compound, space group, method, unit cell volume (9 atoms) [Å³]
TaCoZn3N4, P-42m, r2SCAN meta-GGA, 111.1